DFT results

At the DFT-r2SCAN level, MgTiZnIn (Pmmm) shows a logarithmic volume derivative of the magnetic moment of 1.99 and a K of 79.5 GPa.
At the r2SCAN+rVV10 with HSE06 band edges level, interstitial H in Rb2S2 (P-62m) (in the growth that favours it most) shows a ΔHf (EF = E_VBM + Eg/2) of 0.94 eV.
According to r2SCAN+rVV10, SiAlOxNy glass (Si:Al = 59:41, O:N = 41:59) (remark: a learned potential made the glass) has a phonon heat capacity Cv(100 K) in the harmonic approximation of 0.193 J g⁻¹ K⁻¹, a phonon heat capacity Cv(150 K) in the harmonic approximation of 0.352 J g⁻¹ K⁻¹, a phonon heat capacity Cv(200 K) in the harmonic approximation of 0.498 J g⁻¹ K⁻¹, a phonon heat capacity Cv(250 K) in the harmonic approximation of 0.623 J g⁻¹ K⁻¹, a phonon heat capacity Cv(300 K) in the harmonic approximation of 0.727 J g⁻¹ K⁻¹ and a phonon heat capacity Cv(400 K) in the harmonic approximation of 0.880 J g⁻¹ K⁻¹.
According to DFT-r2SCAN, Zn₃Ti₂N₄ (P4̄m2) has an E_f of -0.90 eV/atom.
At the DFT-r2SCAN level, AgBi₂PuO₈ (C2/m) shows an EFG tensor eigenvalue Vzz for Ag of -2.99 ×10²¹ V/m², an Ag quadrupolar asymmetry parameter ηQ of 0.94, an EFG tensor eigenvalue Vzz for Bi of 15.6 ×10²¹ V/m², a Bi quadrupolar asymmetry parameter ηQ of 1, an absolute value of the nuclear quadrupole coupling constant of bismuth of 160 MHz and a Bi NQR frequency ν_NQR (highest line) of 24.3 MHz.
At the GW (G0W0@r2SCAN) level, normal spinel MgIn₂O₄ shows a calculated energy band gap of 4.13 eV.
According to r2SCAN+rVV10 shifted to the HSE06 gap, Li₃Sc₂PuTe₆ (C2/m) has a static index of refraction (electronic only) of 2.94, an electronic contribution to the dielectric constant of 8.64, a n at 589 nm of 3.68, a long-wavelength refractive-index anisotropy of 0.262, a birefringence (λ = 589 nm) of 0.807 and a direct-transition absorption onset at α = 1 × 10⁴ cm⁻¹ of 1.60 eV.
At the SCAN level, CaMgC₄ (Cmmm) shows a reciprocal of the direction-averaged inverse hole effective mass of 1.398 m_0.
At the DFT-r2SCAN level, Sc₆TcTl₂ (P6̄2m) shows a Drude plasma energy ħΩ_p of 2.17 eV, a Fermi velocity vF (rms) of 2.20 ×10⁵ m/s, a resistivity–mean free path product (ρλ) of 26.4 ×10⁻¹⁶ Ω m², a lowest plasma frequency ωp of 1.27 eV, a ħω_p (max) of 3.31 eV and a resistivity–mean free path product along the best axis of 12.7 ×10⁻¹⁶ Ω m².
At the DFT-r2SCAN level, Cs₂AgZn₂F₇ (I4/mmm) shows an energy above the hull (EAH) of 43 meV per atom, a cohesive energy of 3.59 eV/atom and a density of 5.48 g/cc.
According to DFT-r2SCAN, a Zn₂Sn₂Sb₃P(201̄) slab (C2) has a surface energy of 0.59 J/m2.
At the DFT-r2SCAN level, Y₃PtSi₃ (C2/m) shows a NN Pt–Si separation of 2.47 Å, a shortest Si–Si bond length of 2.48 Å and a NN Y–Si separation of 2.95 Å.
At the DFT-r2SCAN level, AgAu₂Zn₂ (C2/m) shows an elastic constant C11 of 150 GPa, an elastic constant C12 of 121 GPa, an elastic constant C13 of 95.8 GPa, an elastic constant C22 of 156 GPa, an elastic constant C23 of 105 GPa and an elastic constant C33 of 170 GPa.
According to DFT-r2SCAN, HfCo₂Pd (P4/mmm) has an avg. Bader vol. (Hf) of 12.3 Å^3, an avg. Bader vol. (Co) of 13.2 Å^3 and an avg. Bader vol. (Pd) of 17.3 Å^3.
At the DFT-r2SCAN level, the C_O–Sn_Hf complex in baddeleyite-type HfO₂ (remark: the host may rearrange around C_O–Sn_Hf(+6); C_O–Sn_Hf(+6) may not be converged) shows an ε(6+/4+) − Ev of 0.75 eV.
According to DFT-r2SCAN, PbZrO₃ (P2₁/m) (8 GPa) has a min. optical phonon freq. at Γ (imag. as negative) of 56.70 1/cm, an orientationally averaged electronic relative permittivity εr,∞ of 5.953 and a directionally averaged long-wavelength refractive index of 2.440. Measurements on PbZrO3 (Pbam) at ambient pressure find an electronic permittivity of 4.8 and a refractive index of 2.2 (at 589 nm, greatest principal value).
At the DFT-r2SCAN level, K2AuOH (P21/m) shows a NN O–H separation of 0.97 Å, a NN K–O separation of 2.57 Å and a NN K–Au separation of 3.38 Å.
According to r2SCAN+U, SrMn(CO3)2 (P-31c) has an elastic shear modulus of 29 GPa and a tensile modulus of 79 GPa.
According to r2SCAN+U, ZnPt₃O₆ (Cmmm) has an incompressibility of 221 GPa.
According to r2SCAN+rVV10 with HSE06 band edges, 1L-ZrS₃/1L-GeI₂ has a conduction band discontinuity ΔEc (positive if higher in ZrS₃) of -1.023 eV.
At the r2SCAN+rVV10 shifted to the HSE06 gap level, C₁₂H₉BrCl₂N₂O₄ (P1̄) shows a direct-transition absorption onset at α = 1 × 10⁴ cm⁻¹ of 4.08 eV, a calculated excess of the optical onset over the energy gap of 0.00 eV, a direct-transition absorption onset at α = 10 × 10⁴ cm⁻¹ of 4.18 eV, an α at 589 nm (direct transitions only) of 0.00 per μm and a limiting efficiency of a 0.5-micrometre-thick solar cell based on the direct absorption spectrum of 0.0 %.
At the DFT-r2SCAN level, ZnSc₃N₂ (P6₃/mmc) shows a D(EF) of 0.50 per eV per atom.
At the HSE06 + SOC level, In0.25Ga0.75Sb/Al0.5625Ga0.4375Sb on GaSb(001) shows a conduction band discontinuity ΔEc (positive if higher in Al₀.₅₆₂₅Ga₀.₄₃₇₅Sb) of 0.507 eV, a valence band discontinuity ΔEv (positive if higher in In₀.₂₅Ga₀.₇₅Sb) of 0.326 eV, a calculated Eg(In₀.₂₅Ga₀.₇₅Sb) of 0.400 eV and a calculated Eg(Al₀.₅₆₂₅Ga₀.₄₃₇₅Sb) of 1.23 eV.
According to AK13, Zn₇S₂Se₃Te₂ (R3m) has a calculated smallest valence-to-conduction band gap at the same k-point of 1.648 eV.